Computed values

formula & space group & theory & result \\
\hline
CdP4O11 & P-1 & DFT-r2SCAN & m* of holes at 13° from the normal to (001) 2.1 mₑ; m$_{h}$* at 9° from [1$\bar{1}$0] 4.7 mₑ \\
Cs2LaPuSe4 & P2/m & r2SCAN+rVV10 & hole mass along the b-axis 0.81 mₑ; m$_{h}$* (3° from a) 3.1 mₑ; m* of holes at 3° from the normal to (001) 10 mₑ \\
Na$_{2}$K$_{4}$Si$_{6}$O$_{15}$ & C2/c & DFT-r2SCAN & c-axis hole mass m$_{h}$,c 19 mₑ \\
Bi$_{2}$ZnSr$_{2}$ & Cmc2$_{1}$ & r2SCAN+rVV10 & hole effective mass along [100] 0.31 mₑ; hole mass along the b-axis 0.55 mₑ; c-axis hole mass m$_{h}$,c 0.56 mₑ \\
Ra(OH)Br & Pnma & DFT-r2SCAN & hole mass along the b-axis 1.5 mₑ; c-axis hole mass m$_{h}$,c 2.7 mₑ; hole effective mass along [100] 3.5 mₑ \\
NaKS$_{2}$O$_{7}$ & P$\bar{1}$ & DFT-r2SCAN & m$_{h}$* (8° from a) 14 mₑ; m$_{h}$* at 19° from [01$\bar{1}$] 18 mₑ; m$_{h}$* at 19° from [011] 41 mₑ \\
Ti$_{2}$Tb$_{2}$O$_{5}$S$_{2}$ & I4/mmm & DFT-r2SCAN & in-plane (ab) hole effective mass 0.51 mₑ \\
Sc$_{2}$Na$_{3}$SbSe$_{6}$ & C2/m & DFT-r2SCAN & hole effective mass along [100] 0.65 mₑ; hole mass along the b-axis 0.92 mₑ; hole effective mass m$_{h}$* normal to the (001) plane 5.5 mₑ \\
K$_{4}$Mo$_{3}$O$_{7}$(O$_{2}$)$_{4}$·2H$_{2}$O & P$\bar{1}$ & DFT-r2SCAN & hole effective mass along [100] 7.5 mₑ \\
NaICl4 & C2/c & r2SCAN+rVV10 & m* of holes at 12° from the normal to (001) 7.1 mₑ; hole mass along the b-axis 13 mₑ; m$_{h}$* (12° from a) 22 mₑ \\
Ag5PS4Cl2 & Amm2 & DFT-r2SCAN & hole mass along the b-axis 0.66 mₑ; c-axis hole mass m$_{h}$,c 2.6 mₑ; hole effective mass along [100] 5.0 mₑ \\
Na3PaSe4 & Cmmm & r2SCAN+rVV10 & hole mass along the b-axis 2.4 mₑ; hole effective mass along [100] 2.8 mₑ; c-axis hole mass m$_{h}$,c 3.1 mₑ \\
Cs$_{2}$Te$_{2}$O$_{5}$ & Pbca & DFT-r2SCAN & hole mass along the b-axis 0.81 mₑ; c-axis hole mass m$_{h}$,c 0.86 mₑ; hole effective mass along [100] 3.2 mₑ \\
TmPrRb$_{2}$S$_{4}$ & P2/m & r2SCAN+rVV10 & hole effective mass along [100] 0.64 mₑ; hole mass along the b-axis 0.67 mₑ; hole effective mass m$_{h}$* normal to the (001) plane 3.9 mₑ \\
CoNaCs$_{2}$O$_{4}$ & P2$_{1}$/m & r2SCAN+U & hole mass along the b-axis 2.5 mₑ; m$_{h}$* at 14° from [10$\bar{1}$] 15 mₑ; m$_{h}$* at 3° from [101] 30 mₑ \\
ReAm$_{2}$O$_{5}$ & I4/m & DFT-r2SCAN & in-plane (ab) hole effective mass 11 mₑ; c-axis hole mass m$_{h}$,c 21 mₑ \\
GaCdSbS & R3m & r2SCAN+rVV10 & in-plane (ab) hole effective mass 0.24 mₑ; c-axis hole mass m$_{h}$,c 2.1 mₑ \\
Ba$_{3}$BO$_{3}$As & P6$_{3}$/mmc & DFT-r2SCAN & in-plane (ab) hole effective mass 4.7 mₑ; c-axis hole mass m$_{h}$,c 0.29 mₑ \\
Sr$_{3}$Ba$_{3}$Sb$_{2}$P$_{4}$ & P$\bar{6}$2m & r2SCAN+rVV10 & in-plane (ab) hole effective mass 1.1 mₑ; c-axis hole mass m$_{h}$,c 0.48 mₑ \\
PuO2(OH)2 & C2/m & r2SCAN+rVV10 & hole effective mass along [100] 1.4 mₑ; hole mass along the b-axis 16 mₑ \\
CaPb(BO3)2 & R-3 & DFT-r2SCAN & in-plane (ab) hole effective mass 2.1 mₑ; c-axis hole mass m$_{h}$,c 7.3 mₑ \\
ErFeO3 & Pnma & r2SCAN+U & hole effective mass along [100] 2.5 mₑ; c-axis hole mass m$_{h}$,c 2.9 mₑ; hole mass along the b-axis 5.2 mₑ \\
CsBiZn2Cl8 & R-3 & r2SCAN+rVV10 & in-plane (ab) hole effective mass 7.9 mₑ \\
Ag5CdCl12 & P-1 & r2SCAN+rVV10 & m$_{h}$* at 4° from [1$\bar{1}$0] 7.2 mₑ; m$_{h}$* at 12° from [111] 22 mₑ \\
Rb$_{3}$CrO$_{8}$ & I$\bar{4}$2m & DFT-r2SCAN & in-plane (ab) hole effective mass 5.3 mₑ \\
CoLa$_{2}$RbO$_{5}$ & P4/mbm & r2SCAN+U & in-plane (ab) hole effective mass 7.7 mₑ; c-axis hole mass m$_{h}$,c 2.9 mₑ \\
MoSnCa$_{2}$O$_{6}$ & P2$_{1}$/c & DFT-r2SCAN & effective hole mass along a direction tilted 21° from the normal to the b–c plane 4.2 mₑ; hole mass along the b-axis 4.6 mₑ; [10$\bar{1}$] hole mass 30 mₑ \\
Sr3UO2(TeO3)4 & C2/c & DFT-r2SCAN & m$_{h}$* at 5° from [101] 5.5 mₑ; hole mass along the b-axis 14 mₑ; effective hole mass along a direction tilted 25° from the c axis 17 mₑ \\
C6H7ClINO4 & P-1 & r2SCAN+rVV10 & hole mass 19° off the (010) normal 2.7 mₑ; m$_{h}$* (19° from a) 6.5 mₑ \\
Ag$_{3}$NSeO$_{3}$ & R3c & DFT-r2SCAN & in-plane (ab) hole effective mass 2.8 mₑ; c-axis hole mass m$_{h}$,c 1.6 mₑ \\
ordered Mg$_{0.5}$Cd$_{0.5}$O & Cm & DFT-r2SCAN & hole mass along the b-axis 0.76 mₑ; effective hole mass along a direction tilted 3° from the c axis 11 mₑ \\
AuRhS2 & P2/c & DFT-r2SCAN & m$_{h}$* at 18° from [10$\bar{1}$] 0.11 mₑ; m$_{h}$* at 12° from [101] 1.3 mₑ; hole mass along the b-axis 1.9 mₑ \\